{"compound": "calcium zinc oxysulfide", "space_group": "P63mc", "system": "europium dopant on a calcium site (Eu(Ca))", "method": "r²SCAN with HSE06 band edges", "unpaired electrons (charge +1)": 6, "unpaired electrons (charge 0)": 7}